First-principles data

r2SCAN+rVV10 run on monoclinic PdSO3 (P21/m), temp. 300 K finished: median speed (heat carriers) = 3.3 km/s
r2SCAN+U run on BiMn2O2(PO4) (Pnma), at 300 K finished: median speed (heat carriers) = 2.0 km/s
r²SCAN run on Rb2UO4 (I4/mmm), at 600 K finished: median speed (heat carriers along the worst direction) = 2.3 km/s, median lifetime (heat carriers along the worst direction) = 2.6 ps
r2SCAN+rVV10 run on monoclinic AgAlCl5 (C2/c), temp. 300 K finished: median speed (heat carriers along the best direction) = 1.2 km/s, median lifetime (heat carriers along the best direction) = 1.1 ps